Calculated properties

With r2SCAN+rVV10 shifted to the HSE06 gap, we obtain for PaSe4Br6 (space group P-1) a n∞ of 2.23, a high-frequency dielectric constant of 4.97, an index of refraction n for 589 nm light of 2.32 and a Δn(λ → ∞) of 0.482. Calculations on CuTi5Sb2 (space group I4/mcm) with r²SCAN yield a Cu–Cu nearest-neighbor distance of 2.56 Å, a Ti–Ti nearest-neighbor distance of 2.56 Å, a Ti–Cu nearest-neighbor distance of 2.68 Å and a Ti–Sb nearest-neighbor distance of 2.74 Å. Calculations on WPt5 (space group Cmmm) with r²SCAN yield a ΔEf of -0.20 eV/atom. Calculations on Na6GeI8 (space group Fm-3m) with HSE yield a computed minimum direct band gap of 3.79 eV, a computed E_gap with SO coupling of 3.51 eV and a computed direct gap Eg,dir with spin-orbit coupling included of 3.66 eV. Calculations on AgInGeS4 (space group I-4) with HSE yield a computed minimum direct band gap of 2.83 eV. With r2SCAN+rVV10 with HSE06 band edges, we obtain for PtO2 on WSeS a band offset CBM(top layer) − CBM(bottom layer) of -0.730 eV. With r²SCAN, we obtain for AlPt2 (space group Cmc21) a density of electronic states g(E) within roughly 0.2 eV on either side of the Fermi level of 0.459 states/eV per atom. With GGA-PBEsol, we obtain for PtLaAsO6 (space group P312) (on the lattice of LaPtSbO6) (remark: without LO-TO splitting) a highest Γ-point phonon frequency of 652 1/cm.